DFT results

crystal & symmetry & functional & result \\
\hline
Zn5Al & Cmmm & DFT-r2SCAN & constant-volume dP/dT at 300 K calculated with the r2SCAN functional 7.02 MPa/K \\
RbLaO$_2$ & R$\bar{3}$m & DFT-r2SCAN & constant-volume dP/dT at 300 K calculated with the r2SCAN functional 2.78 MPa/K; magnitude of the thermal pressure coefficient at 300 K (r2SCAN) 2.78 MPa/K \\